Q: What does r2SCAN give for CdNdBaPSe2 in No. 63?
A: The shear modulus is 24 GPa and the Young's modulus is 62 GPa.

Q: What does r2SCAN+rVV10 give for BaHBr (barium hydride bromide) in No. 129?
A: The shear modulus is 19 GPa and the Young's modulus is 48 GPa.

Q: What does r2SCAN give for Mg6YLa2 in No. 191?
A: The shear modulus is 24.3 GPa, the Young's modulus is 59.6 GPa, the Poisson ratio is 0.23, the density is 3.41 g/cm³, the hydrostatic bulk modulus is 35.7 GPa and the universal anisotropy index is 0.47.

Q: What does r2SCAN+rVV10 give for Ti2ScSe6 in No. 162?
A: The shear modulus is 20 GPa and the Young's modulus is 51 GPa.

Task: estimate the r2SCAN+rVV10 result for C10H15NO in No. 4.
Answer: shear modulus 6.3 GPa, Young's modulus 16.2 GPa, Poisson ratio 0.29, density 1.28 g/cm³, hydrostatic bulk modulus 11.4 GPa and universal anisotropy index 3.6

Task: estimate the r2SCAN+rVV10 result for Os2Ru3FeMg2Si8 in No. 2.
Answer: shear modulus 121 GPa and Young's modulus 300 GPa

Q: What does r2SCAN give for MnV2Ti2 in No. 139?
A: The shear modulus is 48.6 GPa, the Young's modulus is 127 GPa, the Poisson ratio is 0.30, the density is 5.70 g/cm³, the hydrostatic bulk modulus is 107 GPa and the universal anisotropy index is 0.10.

Task: estimate the r2SCAN result for Ga5PtHf in No. 123.
Answer: shear modulus 34.9 GPa, Young's modulus 95.2 GPa, Poisson ratio 0.36, density 9.97 g/cm³, hydrostatic bulk modulus 115 GPa and universal anisotropy index 0.24

Q: What does r2SCAN give for GaVO4 (gallium vanadate) in No. 63?
A: The shear modulus is 63.6 GPa, the Young's modulus is 160 GPa, the Poisson ratio is 0.26, the density is 4.46 g/cm³, the hydrostatic bulk modulus is 107 GPa and the universal anisotropy index is 0.33.

Task: estimate the r2SCAN+rVV10 result for ordered Cd0.875Zn0.125Te in No. 216.
Answer: shear modulus 14.5 GPa, Young's modulus 39.2 GPa, Poisson ratio 0.35, density 5.76 g/cm³, hydrostatic bulk modulus 43.6 GPa and universal anisotropy index 0.94

Task: estimate the r2SCAN result for GaRuMnNb in No. 216.
Answer: shear modulus 61.0 GPa, Young's modulus 164 GPa, Poisson ratio 0.35, density 8.93 g/cm³, hydrostatic bulk modulus 177 GPa and universal anisotropy index 2.9

Task: estimate the r2SCAN result for Sn3Zr5S in No. 193.
Answer: shear modulus 75.6 GPa, Young's modulus 188 GPa, Poisson ratio 0.24, density 7.38 g/cm³, hydrostatic bulk modulus 121 GPa and universal anisotropy index 0.02

Task: estimate the r2SCAN result for KLiSi10O21 in P2/c.
Answer: shear modulus 33 GPa and Young's modulus 79 GPa

Q: What does r2SCAN give for lautite (CuAsS) in Pnma?
A: The shear modulus is 34 GPa and the Young's modulus is 90 GPa.

Q: What does r2SCAN+rVV10 give for GeSiTe3 in No. 162?
A: The shear modulus is 13 GPa and the Young's modulus is 35 GPa.

Q: What does PBEsol give for Nd2Zn15Ge2 in R-3m?
A: The shear modulus is 47 GPa and the Young's modulus is 121 GPa.

Task: estimate the r2SCAN result for AgCu2RhSc4 in No. 166.
Answer: shear modulus 37.1 GPa, Young's modulus 99.5 GPa, Poisson ratio 0.34, density 6.10 g/cm³, hydrostatic bulk modulus 105 GPa and universal anisotropy index 0.16

Task: estimate the r2SCAN result for Nd3As2Se in No. 71.
Answer: shear modulus 50 GPa and Young's modulus 123 GPa

Task: estimate the r2SCAN result for W4B3 in C2/m.
Answer: shear modulus 159 GPa and Young's modulus 411 GPa

Task: estimate the r2SCAN+rVV10 result for stannite SnBeCu2S4.
Answer: shear modulus 37 GPa and Young's modulus 97 GPa

Q: What does r2SCAN give for PtIrCoTa in No. 47?
A: The shear modulus is 152 GPa, the Young's modulus is 384 GPa, the Poisson ratio is 0.27, the density is 18.2 g/cm³, the hydrostatic bulk modulus is 275 GPa and the universal anisotropy index is 0.37.

Q: What does r2SCAN give for Ga3V5 in No. 140?
A: The shear modulus is 92.0 GPa, the Young's modulus is 224 GPa, the Poisson ratio is 0.22, the density is 6.82 g/cm³, the hydrostatic bulk modulus is 132 GPa and the universal anisotropy index is 0.22.

Q: What does r2SCAN give for Cu2B2SeS3 in C2?
A: The shear modulus is 64.3 GPa, the Young's modulus is 163 GPa, the Poisson ratio is 0.27, the density is 4.57 g/cm³, the hydrostatic bulk modulus is 116 GPa and the universal anisotropy index is 0.56.

Task: estimate the r2SCAN+rVV10 result for ordered Mg0.8Hg0.2Se in No. 156.
Answer: shear modulus 15 GPa and Young's modulus 42 GPa